formula & symmetry & theory & largest lasting moment of a d shell in the paramagnet [μB] & largest instantaneous moment of a d shell [μB] & mass enhancement of the quasiparticles \\
\hline
hexagonal Ni$_7$Nb & P$\bar{6}$m2 & PBEsol+DMFT & 0.286 & 1.746 & 1.741 \\